Pt2S3Se (P3m1) by PBE+D3(BJ) => volume of the conventional unit cell 229.4 Å³, number of formula units Z 2
Hg2Al3GaSe4 (Cm) by r²SCAN => volume of the conventional unit cell 559.1 Å³, number of formula units Z 2
CsSc4Ir2Sn2 (P4/mmm) by r²SCAN => volume of the conventional unit cell 247.4 Å³, number of formula units Z 1
MnFe2SiGe (P2/m) by r²SCAN => volume of the conventional unit cell 266.4 Å³, number of formula units Z 4, volume per atom 13.32 Å³
rock salt scandium monoantimonide (Fm-3m) by PET-OMat-S (machine-learned potential) => volume of the conventional unit cell 204.7 Å³, number of formula units Z 4
CdZnSi2O6 (R3) by r²SCAN => volume of the conventional unit cell (hexagonal axes, 30 atoms) 294.2 Å³, volume per atom 9.806 Å³
barium calcium carbonate (BaCa(CO3)2) (R-3) by r²SCAN => volume of the conventional unit cell (hexagonal axes, 30 atoms) 425.4 Å³
RaCr(AsO4)2 (C2/m) by r2SCAN+U => volume of the conventional unit cell 349.9 Å³, number of formula units Z 2
ZnAl2GeO6 (P4/mmm) by MACE-MPA-0 (machine-learned potential) => volume of the conventional unit cell 111.1 Å³, number of formula units Z 1
RbCuTiN2 (P-4m2) by r²SCAN => volume of the conventional unit cell 83.66 Å³, number of atoms in the cell 5
Ga2AlSb3 (P3m1) by r²SCAN => volume of the conventional unit cell (12 atoms) 348.5 Å³, volume per atom 29.05 Å³
sodium aluminum bromide (NaAlBr4) (I4_1/a) by r²SCAN => volume of the conventional unit cell 827.0 Å³, number of formula units Z 4, volume per atom 34.46 Å³